DFT results

Calculations on Ir1 Mn1 Mo1 Ni1 (space group Pmmm) with r²SCAN+rVV10 (remark: doubtful) yield a cell volume V (Z = 1) of 52.30 Å³ and a volume per atom of 13.07 Å³. With r²SCAN+rVV10, we obtain for C₁₁H₁₃NO₄ (space group P-1) a volume of the unit cell of 499.4 Å³ and a number of formula units Z of 2. Calculations on Br6 Sb2 Sc6 Se1 (space group P-31m) with r²SCAN yield a unit cell volume (15 atoms) of 403.5 Å³. With r²SCAN+rVV10, we obtain for Se2 Tl1 Y1 (space group R-3m) a unit-cell volume (hexagonal axes) of 342.7 Å³, a number of formula units Z of 3 and a volume per atom of 28.56 Å³. Calculations on PdAuAgIn2 (space group P3m1) with HSE06 yield a unit-cell volume of 102.0 Å³, a number of atoms in the cell of 5 and a volume per atom of 20.40 Å³. Calculations on Ge1 O4 Zr1 (space group P-4m2) with vdW-DF-cx yield a cell volume V (6 atoms) of 64.47 Å³. Calculations on Al2 Ni1 (space group P-3m1) with PBEsol yield a unit cell volume (Z = 1) of 40.49 Å³. Calculations on Fe1 Ni4 S4 (space group I-42m) with r²SCAN yield a volume of the conventional unit cell (18 atoms) of 268.9 Å³. Calculations on Cd3ZnSTe3 (space group Amm2) with r²SCAN+SOC yield a unit cell volume (16 atoms) of 494.8 Å³ and a volume per atom of 30.92 Å³. With r²SCAN, we obtain for ordered BSe₀.₂₅S₀.₇₅ (space group R-3m) a unit cell volume (hexagonal axes, 48 atoms) of 727.7 Å³ and a volume per atom of 15.16 Å³. With r²SCAN+rVV10, we obtain for Ca1 Nb2 O6 (space group Pbcn) a volume of the unit cell of 446.0 Å³, a number of atoms in the cell of 36 and a volume per atom of 12.39 Å³. With r²SCAN, we obtain for Fe2 Se2 Y5 (space group Cmcm) a cell volume V of 842.4 Å³ and a number of atoms in the cell of 36. Calculations on Ba1 Cd1 Mg1 (space group P-6m2) with SG4 yield a conventional cell volume of 95.34 Å³, a number of atoms in the cell of 3 and a volume per atom of 31.78 Å³. Calculations on Gd6Zn23 (space group Fm-3m) with r²SCAN+rVV10 yield a unit cell volume (Z = 4) of 1981 Å³. Calculations on Be1 Mn2 S2 Se1 (space group P3m1) with MACE-MPA-0 (machine-learned potential) (remark: not the ground state) yield a unit cell volume of 119.5 Å³ and a number of atoms in the cell of 6. With r²SCAN+U, we obtain for Ba1 Cu2 O10 Pt1 Sr2 Y2 (space group Cm) a unit cell volume of 495.7 Å³ and a number of atoms in the cell of 36. Calculations on As1 P1 S6 Ti1 (space group R3) with HSE06+D3 yield a unit cell volume (hexagonal axes, Z = 3) of 633.9 Å³. Calculations on B7NAs6 (space group R3) with GFN1-xTB (tight binding) yield a unit cell volume (hexagonal axes) of 497.5 Å³, a number of formula units Z of 3 and a volume per atom of 11.84 Å³. Calculations on BaBi2O6 (space group P-31m) with SevenNet-0+D3(BJ) (machine-learned potential) yield a volume of the unit cell (Z = 1) of 158.6 Å³ and a volume per atom of 17.63 Å³. With PBEsol+D3(BJ), we obtain for C2 F4 (space group P2₁/c) a volume of the conventional unit cell (Z = 2) of 154.2 Å³ and a volume per atom of 12.85 Å³. With PBEsol, we obtain for Sr3Ca3CoCu2Al3 (space group Cm) a unit cell volume (Z = 2) of 710.0 Å³. With r²SCAN, we obtain for Al1 B2 In1 O6 (space group R32) a unit cell volume (hexagonal axes) of 550.2 Å³ and a number of formula units Z of 6. Calculations on C2 Hf1 Ti2 (space group R-3m) with r²SCAN yield a unit cell volume (hexagonal axes, 15 atoms) of 197.2 Å³. Calculations on Cu4 Ge2 Mn1 Ni1 S8 (space group Amm2) with PET-OMat-S (machine-learned potential) yield a unit cell volume of 597.3 Å³, a number of atoms in the cell of 32 and a volume per atom of 18.67 Å³.